Computed values

MnFeSc$_{2}$O$_{6}$ (#157); r2SCAN, by a search for non-collinear orders; net moment μ$_{net}$ with unconstrained spin directions 0.00 μB per formula unit